First-principles data

Q: What does GGA-PBEsol give for tetragonal AcZn₂VN₄ [I4̄2m, no. 121]?
A: The unit-cell volume (Z = 2) is 207.3 Å³.

Q: What does PET-OMAD-S (machine-learned potential) give for bcc K?
A: The unit-cell volume (2 atoms) is 141.2 Å³.